[DFT-r2SCAN] ZnInGaSeS2Te [P1]: cell volume V = 182.7 Å³, number of formula units Z = 1, volume per atom = 26.10 Å³
[DFT-r2SCAN] SrPtAs2O5 [Cmc21]: conventional cell volume (Z = 4) = 572.8 Å³, volume per atom = 15.91 Å³
[DFT-r2SCAN] ScMo4N6 [P-31m]: unit cell volume = 234.7 Å³, number of formula units Z = 2
[HSEsol] CoTi7(CO3)16 [P-1]: cell volume = 848.9 Å³, number of formula units Z = 1